DFT results

## Pb3Sn2ZnS6 (space group C2/m, #12)
HSE06 results
unit cell volume: 595.1 Å³
number of atoms in the cell: 24

## BaSrHfTiO6 (space group Pmm2, #25)
r2SCAN results
cell volume: 134.2 Å³
number of atoms in the cell: 10

## zincochromite (zinc chromite)
r2SCAN+U results
unit cell volume: 577.9 Å³
number of formula units Z: 8

## Ti2MnFe9N3 (space group P-3m1, #164)
MACE-MPA-0 (machine-learned potential) results
conventional cell volume: 161.1 Å³
number of formula units Z: 1

## Au2Al (space group Pnma, #62)
MACE-MPA-0 (machine-learned potential) results
unit cell volume (Z = 4): 204.3 Å³
volume per atom: 17.02 Å³

## Zn6ScHfN6 (space group P-3m1, #164)
r2SCAN results
volume of the conventional unit cell (Z = 1): 161.6 Å³

## CaW2Al4 (space group I4/mmm, #139)
r2SCAN results
conventional cell volume: 241.8 Å³
number of atoms in the cell: 14

## Nb2TaCN2 (space group P3m1, #156)
PBEsol results
volume of the unit cell: 65.01 Å³
number of formula units Z: 1

## Ag2Al3 (space group Immm, #71)
r2SCAN results
unit cell volume: 163.5 Å³
number of atoms in the cell: 10

## TiCo2 (space group P6_3/mmc, #194)
PBEsol results
conventional cell volume: 141.3 Å³
number of formula units Z: 4
volume per atom: 11.78 Å³

## BaCrSbO6 (space group P312, #149)
r2SCAN+U results
unit cell volume (Z = 1): 132.4 Å³

## V2NP (space group P6_3/mmc, #194)
optB88-vdW results
volume of the conventional unit cell (Z = 2): 89.15 Å³

## CsAsCl6 (space group R-3m, #166)
HSE06 results
cell volume V (hexagonal axes): 778.8 Å³
number of atoms in the cell: 24

## rock salt zirconium mononitride
PET-OMAD-S (machine-learned potential) results
volume of the unit cell: 94.22 Å³
number of formula units Z: 4

## Hf5C4O (space group Immm, #71)
HISS results
volume of the unit cell: 245.9 Å³
number of formula units Z: 2

## AlGa3S4Se2 (space group Cm)
PBEsol results
volume of the unit cell (20 atoms): 489.8 Å³
volume per atom: 24.49 Å³